Calculated properties

triclinic InGaS2 (P-1); r²SCAN+rVV10; mass density 4.63 g/cm^3; cohesive energy 3.65 eV/atom
MgZnSe2 (P3m1); LDA; electron band mass 0.12 m_e
zinc-blende SiGe (F-43m), (001) plane strained biaxially by +1%; HSE06; calculated E_gap 0.95 eV [experimental value: Si0.5Ge0.5 (alloy, amorphous): optical gap = 1.45 eV (film, hydrogenated a-Si,Ge:H, about 50 at.% Ge, glow discharge, Tauc plot)]
cubic Zn4SeS3 (P-43m); PBE; ΔE_f -0.79 eV/atom
orthorhombic LiFePO4 (Cmcm); PBE; mass density 3.64 g/cm^3; formation energy with respect to competing phases 39 meV atom⁻¹; cohesive energy 5.13 eV/atom; density of states at the Fermi level 0.33 per eV per atom [experimental value: LiFePO4 (olivine, Pnma): density = 3.6 g/cm³ (theoretical (X-ray) density)]
tetragonal Li2CdSiS4 (I-4), -3% [001] uniaxial strain; PBE; static ε_r 8.0
monoclinic La4(BH4)2(BO3)3(OH) (C2); HSE06, of the electrons alone, at long wavelengths; optical anisotropy Δn 0.023; refractive index (RI) 1.779
rhombohedral MoTc2C (R-3m); LDA; TD-DFT optical penetration depth δ_p at λ = 30.4 nm 10.8 nm; TD-DFT optical penetration depth δ_p at λ = 58.4 nm 5.2 nm; TD-DFT reflectivity R at λ = 30.4 nm 1.23 %; TD-DFT reflectivity R at λ = 58.4 nm 31.3 %
Ti2CuSb3 (P-4m2), double counting: fixed, kelvin: 600; PBEsol+DMFT at 600 K with a fixed double counting; spectral weight on magnetic ions normalised to the total at the poorer edge of the DMFT energy gap, assigned 0 if there is no gap or a broad band sets it 0.0 %
Cs2Cd2W3O12 (P3); r2SCAN; ΔE_f -2.10 eV/atom
orthorhombic Y2Ga3Ge (Pmm2); r2SCAN; magnetization M 0.00 μ_B/atom
monoclinic CsRb2TaTe5 (Cm); r²SCAN+rVV10; mass density 5.01 g/cm^3; formation energy with respect to competing phases 98 meV atom⁻¹; cohesive energy 3.39 eV/atom